{"formula": "AlAg6Sr12", "sg": "Im-3, #204", "xc": "r2SCAN", "E_hull [meV/atom]": 45, "E_coh per atom [eV per atom]": 2.40, "D(EF) [per eV per atom]": 0.76, "bare Sommerfeld coefficient [mJ/(mol K²)]": 34.0, "crystal density [g/cc]": 4.06}
{"formula": "Al12Pt7Sc2", "sg": "P-6, #174", "xc": "r2SCAN", "E_hull [meV/atom]": 88, "E_coh per atom [eV per atom]": 5.30, "D(EF) [per eV per atom]": 0.33, "bare Sommerfeld coefficient [mJ/(mol K²)]": 16.4, "crystal density [g/cc]": 8.63, "ΔHf (incl. SOC) [eV per atom]": -0.965}
{"formula": "Hf2Zr4C3S3", "sg": "C2/c", "xc": "r2SCAN", "E_hull [meV/atom]": 1, "E_coh per atom [eV per atom]": 7.13, "D(EF) [per eV per atom]": 0.16, "bare Sommerfeld coefficient [mJ/(mol K²)]": 4.7, "crystal density [g/cc]": 7.73, "ΔHf (incl. SOC) [eV per atom]": -1.531}
{"formula": "Pd3NiTi2ZrAs4", "sg": "Pm, #6", "xc": "r2SCAN", "E_hull [meV/atom]": 32, "E_coh per atom [eV per atom]": 4.74, "D(EF) [per eV per atom]": 0.16, "bare Sommerfeld coefficient [mJ/(mol K²)]": 4.2, "crystal density [g/cc]": 7.76}
{"formula": "ordered Hf0.5Ti0.5Sb0.5As0.5", "sg": "P6_3mc, #186", "xc": "r2SCAN", "E_hull [meV/atom]": 0.0, "E_coh per atom [eV per atom]": 5.00, "D(EF) [per eV per atom]": 0.32, "bare Sommerfeld coefficient [mJ/(mol K²)]": 1.48, "crystal density [g/cc]": 8.60, "ΔHf (incl. SOC) [eV per atom]": -0.887}
{"formula": "Al2Ag10Sr", "sg": "Fmmm, #69", "xc": "r2SCAN", "E_hull [meV/atom]": 17, "E_coh per atom [eV per atom]": 3.01, "D(EF) [per eV per atom]": 0.27, "bare Sommerfeld coefficient [mJ/(mol K²)]": 8.5, "crystal density [g/cc]": 8.29}
{"formula": "Sn4PdRhCa2", "sg": "Amm2, #38", "xc": "r2SCAN", "E_hull [meV/atom]": 1, "E_coh per atom [eV per atom]": 4.03, "D(EF) [per eV per atom]": 0.38, "bare Sommerfeld coefficient [mJ/(mol K²)]": 7.12, "crystal density [g/cc]": 6.99, "ΔHf (incl. SOC) [eV per atom]": -0.687}
{"formula": "Co2MoB4", "sg": "Immm, #71", "xc": "r2SCAN", "E_hull [meV/atom]": 12, "E_coh per atom [eV per atom]": 6.04, "D(EF) [per eV per atom]": 0.26, "bare Sommerfeld coefficient [mJ/(mol K²)]": 4.27, "crystal density [g/cc]": 7.53}
{"formula": "CoFe4SiB2", "sg": "I4/mcm, #140", "xc": "r2SCAN", "E_hull [meV/atom]": 82, "E_coh per atom [eV per atom]": 5.28, "D(EF) [per eV per atom]": 0.73, "bare Sommerfeld coefficient [mJ/(mol K²)]": 13.76, "crystal density [g/cc]": 7.11}
{"formula": "Zn4CuHf5", "sg": "P4/mmm, #123", "xc": "r2SCAN", "E_hull [meV/atom]": 36, "E_coh per atom [eV per atom]": 4.36, "D(EF) [per eV per atom]": 0.52, "bare Sommerfeld coefficient [mJ/(mol K²)]": 12.3, "crystal density [g/cc]": 11.57, "ΔHf (incl. SOC) [eV per atom]": -0.201}
{"formula": "Cu3MgCr8Se16", "sg": "R3m", "xc": "r2SCAN", "E_hull [meV/atom]": 9, "E_coh per atom [eV per atom]": 3.70, "D(EF) [per eV per atom]": 0.36, "bare Sommerfeld coefficient [mJ/(mol K²)]": 23.5, "crystal density [g/cc]": 5.49}
{"formula": "Ag2BaP2", "sg": "I4/mmm, #139", "xc": "r2SCAN", "E_hull [meV/atom]": 66, "E_coh per atom [eV per atom]": 3.44, "D(EF) [per eV per atom]": 0.14, "bare Sommerfeld coefficient [mJ/(mol K²)]": 1.70, "crystal density [g/cc]": 6.45}
{"formula": "Ca2C2I", "sg": "P-1, #2", "xc": "r2SCAN", "E_hull [meV/atom]": 37, "E_coh per atom [eV per atom]": 4.84, "D(EF) [per eV per atom]": 0.24, "bare Sommerfeld coefficient [mJ/(mol K²)]": 2.85, "crystal density [g/cc]": 3.39, "ΔHf (incl. SOC) [eV per atom]": -0.703}
{"formula": "Ni7Sr3N4", "sg": "Immm, #71", "xc": "r2SCAN", "E_hull [meV/atom]": 34, "E_coh per atom [eV per atom]": 4.46, "D(EF) [per eV per atom]": 0.35, "bare Sommerfeld coefficient [mJ/(mol K²)]": 11.6, "crystal density [g/cc]": 5.50}
{"formula": "CrCoTe4", "sg": "P2/m, #10", "xc": "r²SCAN+rVV10", "E_hull [meV/atom]": 54, "E_coh per atom [eV per atom]": 3.36, "D(EF) [per eV per atom]": 0.50, "bare Sommerfeld coefficient [mJ/(mol K²)]": 7.14, "crystal density [g/cc]": 7.09, "ΔHf (incl. SOC) [eV per atom]": -0.237}
{"formula": "KRu2P4O14", "sg": "P-1, #2", "xc": "r2SCAN", "E_hull [meV/atom]": 0.0, "E_coh per atom [eV per atom]": 5.21, "D(EF) [per eV per atom]": 0.22, "bare Sommerfeld coefficient [mJ/(mol K²)]": 10.9, "crystal density [g/cc]": 3.74}